First-principles data

At the HSE12s+SOC level, AgIr7 (P4/mmm) (-1.5% biaxial strain in the (110) plane) shows a computed band gap of 0.00 eV.

According to HSE03, Pr₂Ru₂Al₂C (C2/m) has a computed band gap of 0.00 eV.